DFT results

At the DFT-r2SCAN level, Sr3Pt8Sn (space group R3m) shows an ε2^inter(0.5 eV) of 57, an ε2^inter(0.75 eV) of 42, an ε2^inter(1 eV) of 36, an ε2^inter(1.25 eV) of 24, an ε2^inter(1.5 eV) of 21 and an ε2^inter(2 eV) of 25.
According to DFT-r2SCAN, Ga6Ge5 (space group R-3c) has an ε2^inter(3 eV) of 29 and an ε2^inter(5 eV) of 6.9.
At the DFT-r2SCAN level, Pt6CrMo (space group P4/mmm) shows an ε2^inter(3 eV) of 21 and an ε2^inter(5 eV) of 6.3.
At the r2SCAN+rVV10 level, PtLa4AsTe2 (space group P2/m) shows an ε2^inter(0.5 eV) of 31, an ε2^inter(0.75 eV) of 13, an ε2^inter(1 eV) of 8.2, an ε2^inter(1.25 eV) of 5.6, an ε2^inter(1.5 eV) of 4.7 and an ε2^inter(2 eV) of 4.1.
According to DFT-r2SCAN, Au4PdTa (space group C2/m) has an ε2^inter(3 eV) of 17 and an ε2^inter(5 eV) of 11.
According to DFT-r2SCAN, filled skutterudite Fe4YbP12 has an ε2^inter(0.5 eV) of 21, an ε2^inter(0.75 eV) of 14, an ε2^inter(1 eV) of 7.9, an ε2^inter(1.25 eV) of 3.4, an ε2^inter(1.5 eV) of 2.7 and an ε2^inter(2 eV) of 8.0.
At the DFT-r2SCAN level, AuNiSe2 (space group R-3m) shows an ε2^inter(3 eV) of 8.3 and an ε2^inter(5 eV) of 7.7.
At the DFT-r2SCAN level, Zr2AlSi3 (space group Amm2) shows an ε2^inter(3 eV) of 22 and an ε2^inter(5 eV) of 14.
According to DFT-r2SCAN, beta1-ZnNi has an ε2^inter(0.5 eV) of 12, an ε2^inter(0.75 eV) of 19, an ε2^inter(1 eV) of 23, an ε2^inter(1.25 eV) of 22, an ε2^inter(1.5 eV) of 19 and an ε2^inter(2 eV) of 13.
According to r2SCAN+rVV10, PdTh6Sb2 (space group P-62m) has an ε2^inter(0.5 eV) of 117, an ε2^inter(0.75 eV) of 77, an ε2^inter(1 eV) of 62, an ε2^inter(1.25 eV) of 47, an ε2^inter(1.5 eV) of 39 and an ε2^inter(2 eV) of 21.
According to DFT-r2SCAN, Zn4MgBa5 (space group P4/mmm) has an ε2^inter(3 eV) of 4.1 and an ε2^inter(5 eV) of 2.5.
At the DFT-r2SCAN level, SnIn5 (space group C2/m) shows an ε2^inter(3 eV) of 5.3 and an ε2^inter(5 eV) of 1.3.
At the DFT-r2SCAN level, RhScSi2 (space group Pnma) shows an ε2^inter(0.5 eV) of 24, an ε2^inter(0.75 eV) of 17, an ε2^inter(1 eV) of 21, an ε2^inter(1.25 eV) of 16, an ε2^inter(1.5 eV) of 17 and an ε2^inter(2 eV) of 21.
According to DFT-r2SCAN, In6AuPd5 (space group Cmmm) has an ε2^inter(3 eV) of 8.6 and an ε2^inter(5 eV) of 7.5.
According to DFT-r2SCAN, Nd5Co21B4 (space group P6/mmm) has an ε2^inter(0.5 eV) of 92, an ε2^inter(0.75 eV) of 64, an ε2^inter(1 eV) of 48, an ε2^inter(1.25 eV) of 37, an ε2^inter(1.5 eV) of 30 and an ε2^inter(2 eV) of 23.
According to DFT-r2SCAN, Ga8Au (space group I4/mmm) has an ε2^inter(3 eV) of 6.7 and an ε2^inter(5 eV) of 2.0.